DFT (r2SCAN) gives monoclinic AgAuCu3 in C2/c, monoclinic (remark: doubtful) an energy of mixing from Au4Ag and Cu4Ag in the Immm structure of -2.690 meV/atom.